| compound | symmetry | theory | E_coh per atom [eV atom⁻¹] |
|---|---|---|---|
| CsRbI2 | P-6m2 | AFQMC | 2.808 |